We ran r²SCAN+U on Ga4V2O9 (P-3c1) (remark: without scattering by spins) and found that its κph,a (300 K, r2SCAN+U BTE) is 4.78 W/m-K, its b-axis lattice thermal conductivity κl at T = 300 K from Boltzmann transport theory at the r²SCAN+U level is 4.78 W/m-K, its κL along c at 300 K (r2SCAN+U, phonon BTE) is 7.78 W/m-K, its maximum directional κL at 300 K from the r2SCAN+U phonon Boltzmann transport equation is 7.78 W/m-K and its average lattice thermal conductivity of the isotopically pure crystal at 300 K (BTE, r2SCAN+U) is 5.83 W/m-K.

We ran r²SCAN+U on LiNi2O4 (Imma) (remark: without scattering by spins) and found that its κph,a (300 K, r2SCAN+U BTE) is 23.11 W/m-K, its b-axis lattice thermal conductivity κl at T = 300 K from Boltzmann transport theory at the r²SCAN+U level is 29.14 W/m-K, its κL along c at 300 K (r2SCAN+U, phonon BTE) is 23.03 W/m-K, its maximum directional κL at 300 K from the r2SCAN+U phonon Boltzmann transport equation is 29.14 W/m-K and its average lattice thermal conductivity of the isotopically pure crystal at 300 K (BTE, r2SCAN+U) is 25.82 W/m-K.